DFT results

According to r2SCAN, the (213̄0) surface of ScIn₃N₄ (P6₃mc) has a surface energy of 1.56 J/m2. At the PBEsol level, the (101̄1) surface of W₆Fe₇ μ phase (8.0 Å film) shows a surface energy of 3.78 J/m2. At the r2SCAN level, the (101) surface of Sr₂NiMoO₆ (strontium nickel molybdate) (I4/m) shows a surface energy of 1.17 J/m2. According to r2SCAN, the (120) surface of YbBr₂ (ytterbium(II) bromide) (Pbcn) (remark: perhaps lowered by a distortion) has a surface energy of 0.48 J/m2. At the r2SCAN level, the (101) surface of YNb₂Al₄ (I4/mmm) shows a surface energy of 1.85 J/m2. At the r2SCAN level, the (101) surface of HfCuSiAs (P4/nmm) (As termination above CuSi) shows a surface energy of 1.64 J/m2. At the r2SCAN level, the (100) surface of CaYTe₂ (Fd3̄m) shows a surface energy of 0.38 J/m2. According to r2SCAN+rVV10, the (102) surface of kesterite-type Cu₂ZnSiTe₄ (remark: may be polar) has a surface energy of 0.57 J/m2. According to r2SCAN+U+rVV10, the (110) surface of wurtzite-derived beta-copper gallium oxide (remark: may be polar) has a surface energy of 1.18 J/m2. According to r2SCAN+rVV10, the (103) surface of Ba₂Mn₂BeAs₂Te₂ (P4̄m2) (remark: may be polar) has a surface energy of 0.81 J/m2. At the HSE06 level, the (010) surface of Cd₄HgS₃Te₂ (Cm) (4.3 Å film) shows a surface energy of 0.21 J/m2. At the r2SCAN+rVV10 level, the (001) surface of BiGe₃Te₆ (P1̄) shows a surface energy of 0.16 J/m2. According to r2SCAN+rVV10, the (100) surface of Be₂PoTe (P4̄m2) has a surface energy of 0.52 J/m2. At the r2SCAN+U level, the (100) surface of Ca₃Mn₂O₇ (Cmc2₁) (O termination above Ca) shows a surface energy of 0.85 J/m2. According to r2SCAN, the (100) surface of pyrochlore yttrium dititanate (Fd3̄m) (half a plane of Y₂Ti₂ termination above O) has a surface energy of 1.83 J/m2. According to r2SCAN, the (110) surface of Cs₂SiSb₂ (Ibam) has a surface energy of 0.14 J/m2. At the r2SCAN level, the (101̄) surface of Pu₃Si₂ (P2₁/c) (Pu termination above Pu and 2 Si) shows a surface energy of 1.25 J/m2. At the r2SCAN+rVV10 level, the (103) surface of MgCd₂ZnTe₄ (I4̄) shows a surface energy of 0.55 J/m2. At the r2SCAN+rVV10 level, the (111) surface of zinc-blende GeSi (remark: may be polar) shows a surface energy of 1.73 J/m2. At the r2SCAN+rVV10 level, the (101̄5) surface of InGeS (P3m1) (remark: perhaps lowered by a distortion) shows a surface energy of 0.57 J/m2. According to r2SCAN, the (110) surface of Ta5Ge3 (I4/mcm) (ending in half a plane of Ge over 2 Ta) has a surface energy of 2.20 J/m2. At the r2SCAN level, the (110) surface of Al₂Se₃ (aluminum selenide) (Cc) (remark: may be polar) shows a surface energy of 0.52 J/m2. According to r2SCAN, the (100) surface of orthorhombic MnCoSi (Pnma) has a surface energy of 2.19 J/m2. According to r2SCAN, the (010) surface of La₈PdTa₆WO₃₂ (P1) has a surface energy of 1.24 J/m2. According to r2SCAN+rVV10, the (112) surface of SrBiSe₂F (P4/nmm) (Se (out of SrSe) termination above Bi, half a plane of F, Se, Sr (out of SrSe) and SrSe) has a surface energy of 0.59 J/m2. According to r2SCAN+D3(BJ)-ATM+SOC, the (101̄0) surface of La₆RhSn₂ (P6̄2m) (7.3 Å film) (remark: doubtful: it includes the strain energy of another functional's geometry) has a surface energy of 1.01 J/m2. According to r2SCAN, the (001) surface of YBiO4 (P2/c) (5.4 Å film) has a surface energy of 1.09 J/m2. At the r2SCAN level, the (012) surface of LiY2CuSe4 (Pmn21) (remark: may be polar) shows a surface energy of 0.49 J/m2. At the r2SCAN level, the (1̄11) surface of Ba₃Al₆Si₂O₁₆ (P1) shows a surface energy of 1.28 J/m2. According to r2SCAN, the (101) surface of BaNi2P2 (I4/mmm) (ending in half a plane of Ba over Ni) has a surface energy of 0.85 J/m2. At the vdW-DF-C09 level, the (001) surface of pyrite palladium pernitride (Pa3̄) (4.8 Å film) (remark: doubtful: it includes the strain energy of another functional's geometry) shows a surface energy of 0.47 J/m2. According to r2SCAN, the (311) surface of Ca₃Mg₈Rh₄ (Fm3̄m) has a surface energy of 1.00 J/m2.